DFT results

With r²SCAN, we obtain for Gd$_3$Ir (Pnma) a DOS at the Fermi level of 0.75 per eV per atom.
Calculations on Y$_5$Al$_2$As (I4/mcm) with r²SCAN yield a DOS at the Fermi level of 0.77 per eV per atom.
Calculations on Ba$_8$Bi$_3$Sb$_2$ (Cmmm) with r²SCAN+rVV10 yield a DOS at the Fermi level of 0.22 per eV per atom.
Calculations on Au$_3$AlSn (C2/m) with r²SCAN yield a DOS at the Fermi level of 0.36 per eV per atom.
With r²SCAN, we obtain for Au$_4$SnSb$_3$ (Imm2) a DOS at the Fermi level of 0.37 per eV per atom.
With r²SCAN, we obtain for Ba$_5$Sr$_2$In$_5$ (R$\bar{3}$m) a DOS at the Fermi level of 0.68 per eV per atom.
Calculations on Sc2NiCu6 (C2/m) with r²SCAN yield a DOS at the Fermi level of 0.38 per eV per atom.
With r²SCAN, we obtain for Hf$_4$GeAs$_3$ (P$\bar{3}$m1) a DOS at the Fermi level of 0.32 per eV per atom.
Calculations on Ag3TiTe4 (P-43m) with r²SCAN+rVV10 yield a DOS at the Fermi level of 1.02 per eV per atom.
Calculations on Mg3Rh2Zn (Cmmm) with r²SCAN yield a DOS at the Fermi level of 0.50 per eV per atom.
Calculations on Zr$_2$Ir$_2$Sn (P4/mbm) with r²SCAN yield a DOS at the Fermi level of 0.21 per eV per atom.
Calculations on CaYIr$_2$Ge$_4$ (Immm) with r²SCAN yield a DOS at the Fermi level of 0.31 per eV per atom.
Calculations on Zr$_2$TiV (Fm$\bar{3}$m) with r²SCAN yield a DOS at the Fermi level of 0.71 per eV per atom.
With r²SCAN, we obtain for ZrCu$_4$Al (P6/mmm) a DOS at the Fermi level of 0.62 per eV per atom.
With r²SCAN+rVV10, we obtain for Y$_3$Te$_2$Se (I4/mmm) a DOS at the Fermi level of 0.51 per eV per atom.
With r²SCAN, we obtain for Sc$_6$NiRh$_2$ (Fmmm) a DOS at the Fermi level of 0.72 per eV per atom.
Calculations on Y$_3$RhC$_4$ (Immm) with r²SCAN yield a DOS at the Fermi level of 0.42 per eV per atom.
Calculations on CaPdAl11 (C2/m) with r²SCAN yield a DOS at the Fermi level of 0.36 per eV per atom.
With r²SCAN, we obtain for Sr$_2$Pt$_2$Cd (Immm) a DOS at the Fermi level of 0.45 per eV per atom.
Calculations on Y$_8$FeGa$_2$ (C2/m) with r²SCAN yield a DOS at the Fermi level of 0.83 per eV per atom.
With r²SCAN, we obtain for LaPd$_2$Bi (P6$_3$/mmc) a DOS at the Fermi level of 0.44 per eV per atom.
Calculations on MgAg$_6$Sn$_2$ (P4$_2$/mnm) with r²SCAN yield a DOS at the Fermi level of 0.28 per eV per atom.
With r²SCAN, we obtain for VMoPt4 (Pmmm) a DOS at the Fermi level of 0.50 per eV per atom.
Calculations on Mg$_4$Rh$_7$As$_6$ (Im$\bar{3}$m) with r²SCAN yield a DOS at the Fermi level of 0.33 per eV per atom.
With r²SCAN, we obtain for Ni$_2$As (Cmc2$_1$) a DOS at the Fermi level of 0.34 per eV per atom.
With r²SCAN+rVV10, we obtain for BaAgSnTe$_3$ (P2$_1$/m) a DOS at the Fermi level of 0.41 per eV per atom.
With r²SCAN, we obtain for Ag$_4$Au$_3$Zn$_4$ (Imm2) a DOS at the Fermi level of 0.24 per eV per atom.
With r²SCAN, we obtain for Cu$_2$TiSn (P4/mmm) a DOS at the Fermi level of 0.42 per eV per atom.
Calculations on SrCu$_2$Sb$_2$ (P4/nmm) with r²SCAN yield a DOS at the Fermi level of 0.29 per eV per atom.
With r²SCAN, we obtain for Sr2Pd4Ga3Si (P-4m2) a DOS at the Fermi level of 0.46 per eV per atom.
With r²SCAN, we obtain for DyPdGa$_2$ (Cmcm) a DOS at the Fermi level of 0.38 per eV per atom.
Calculations on Rb$_2$ThPuS$_4$ (P2/m) with r²SCAN+rVV10 yield a DOS at the Fermi level of 0.31 per eV per atom.